Simulation summary

We ran r²SCAN+U on Ni<sub>2</sub>Fe<sub>3</sub>WP<sub>6</sub>O<sub>24</sub> [R3, rhombohedral] and found that its average electron effective mass is 18.00 m_e.
We ran HSE on A15 IrV<sub>3</sub> [Pm-3n, cubic] (under biaxial strain of +3.6% in the (111) plane) and found that its wavenumber of the lowest-lying optical phonon at the Brillouin zone centre (negative if imaginary) is 136.6 1/cm.
When MnSr<sub>2</sub>BaO<sub>5</sub> [I4/mcm, tetragonal] is calculated with r²SCAN+U shifted to the HSE06 gap, the long-wavelength refractive index is 2.01, the clamped-ion dielectric permittivity ε(∞) is 4.02, the index of refraction at 589 nm is 2.10, the zero-frequency electronic birefringence Δn(0) is 0.116, the optical birefringence at 589 nm is 0.140 and the Abbe number is 9.1.
We ran r²SCAN+rVV10 on the (10-11) surface of Mg<sub>2</sub>LuS<sub>3</sub> [P-3m1, trigonal] and found that its γ<sub>surf</sub> is 0.80 J m⁻².
When CaKClBr<sub>2</sub> [Cmcm, orthorhombic] is calculated with LDA, the harmonic mean of the directional hole effective masses is 1.147 m_e.
When a Si<sub>Al</sub> center in AlInAs<sub>2</sub> [R3m, rhombohedral] is calculated with r²SCAN+rVV10 with HSE06 band edges, the charge-state transition level (+/0) referenced to the VBM is 1.37 eV and the donor ionization energy (+/0) is 0.01 eV.
When Zn<sub>5</sub>Ag<sub>7</sub>Mg [Imm2, orthorhombic] is calculated with r²SCAN, the product of resistivity and electron mean free path along the least favourable axis is 12.8 ×10⁻¹⁶ Ω m².
When electrons in Ca3TeS2 [P-3m1] is calculated with r²SCAN + SOC, the maximum PF/τ at 300 K is 11 ×10¹⁰ W/(m K² s), the maximum PF/τ at 600 K is 30 ×10¹⁰ W/(m K² s) and the maximum PF/τ at 900 K is 51 ×10¹⁰ W/(m K² s).